First-principles data

r²SCAN gives stillwellite-type barium borophosphate an isochoric specific heat at 298 K of 0.472 J/(g K). r²SCAN gives lutetium metaphosphate (space group Cc) an isochoric specific heat at 298 K of 0.496 J/(g K).